First-principles data

Crystal & Symmetry & System & Method & Mobility of electrons in the cell [cm²/(V s)] & Mobility of holes in the cell [cm²/(V s)] \\
\hline
Rb7K2Pt2C4I5 & C2/m & light: sun, lifetime: 1, gap: HSE06, bands: semilocal & AMSET (on r2SCAN's bands) & 13.2 & 10.5 \\